Mn2SiS4 olivine
functional: r2SCAN
hole mass (along b): 0.51 m_e
hole mass (along c): 1.4 m_e

Rb2HgGeO4 [I-4]
functional: r2SCAN
hole mass (in the ab plane): 6.9 m_e
hole mass (along c): 25 m_e

tetragonal Li8N2Po [I41md]
functional: r2SCAN
hole mass (in the ab plane): 1.9 m_e
hole mass (along c): 1.8 m_e

monoclinic Ga7BN8 [Cm]
functional: r2SCAN
hole mass (along b): 1.5 m_e
hole mass (at 3° from the normal to the ab plane): 1.6 m_e
hole mass (at 3° from a): 2.2 m_e

tetragonal V2GaO6 [P42nm]
functional: r2SCAN+U
hole mass (in the ab plane): 16 m_e
hole mass (along c): 35 m_e

monoclinic C14H12BrClN2O4 [P21]
functional: r2SCAN+rVV10
hole mass (along b): 2.5 m_e

Sn(CH3)2(SCN)2 [Pmmn]
functional: r2SCAN+rVV10
hole mass (along c): 2.8 m_e
hole mass (along a): 3.3 m_e
hole mass (along b): 9.2 m_e

orthorhombic SnZnMg2F8 [Cmmm]
functional: r2SCAN
hole mass (along b): 0.82 m_e
hole mass (along c): 2.2 m_e
hole mass (along a): 35 m_e

rhombohedral Ti2BiLiO6 [R3]
functional: r2SCAN
hole mass (in the ab plane): 4.0 m_e
hole mass (along c): 1.5 m_e

monoclinic AcTl5Se4 [C2/m]
functional: r2SCAN+rVV10
hole mass (along b): 0.24 m_e
hole mass (at 7° from the normal to the ab plane): 0.33 m_e
hole mass (at 7° from a): 5.3 m_e

rhombohedral Ru3PbNa2O8 [R3m]
functional: r2SCAN
hole mass (in the ab plane): 0.73 m_e
hole mass (along c): 1.2 m_e

NiFeGaO4 [P4122]
functional: r2SCAN+U
hole mass (in the ab plane): 4.0 m_e
hole mass (along c): 2.0 m_e

tetragonal Cd2YNaO4 [I4/mmm]
functional: r2SCAN
hole mass (in the ab plane): 1.8 m_e
hole mass (along c): 0.64 m_e

Ca6MnN5 [P63/mcm]
functional: r2SCAN
hole mass (in the ab plane): 44 m_e
hole mass (along c): 18 m_e

monoclinic BiTl3S3 [P21/m]
functional: r2SCAN+rVV10
hole mass (at 2° from the normal to the ab plane): 0.48 m_e
hole mass (across that direction): 0.28 m_e

rhombohedral V2NbTaO6 [R3]
functional: r2SCAN+U
hole mass (in the ab plane): 4.7 m_e
hole mass (along c): 2.3 m_e

trigonal Pb2NaKAs2 [P3m1]
functional: r2SCAN+rVV10
hole mass (in the ab plane): 0.60 m_e
hole mass (along c): 0.24 m_e

monoclinic TeAt3 [C2/m]
functional: r2SCAN+rVV10
hole mass (at 3° from the normal to the bc plane): 0.30 m_e
hole mass (along b): 1.1 m_e
hole mass (at 3° from c): 2.8 m_e

BaLuF5 [C2/c]
functional: r2SCAN
hole mass (at 12° from [10−1]): 19 m_e
hole mass (at 3° from [101]): 27 m_e

Th(SO4)(OH)2 [Pnma]
functional: r2SCAN
hole mass (along b): 1.7 m_e
hole mass (along c): 7.5 m_e
hole mass (along a): 45 m_e

monoclinic PrKP4O12 [P21]
functional: r2SCAN
hole mass (along b): 3.4 m_e
hole mass (at 4° from [10−1]): 6.7 m_e
hole mass (at 10° from [101]): 26 m_e

monoclinic PuCsGeSe3 [P21/m]
functional: r2SCAN+rVV10
hole mass (along b): 2.3 m_e
hole mass (at 19° from the normal to the ab plane): 18 m_e

AuI3 [P-1]
functional: r2SCAN+rVV10
hole mass (at 23° from [1−11]): 0.18 m_e
hole mass (at 19° from [1−1−1]): 0.92 m_e

TlFe2Se2 [Cmcm]
functional: r2SCAN
hole mass (along c): 0.67 m_e
hole mass (along a): 11 m_e